Calculated properties

formula & symmetry & theory & volume of the unit cell [Å³] & number of atoms in the cell \\
\hline
Co$_2$NbSn intermetallic & I4/mmm & PBEsol & 112.8 & 8 \\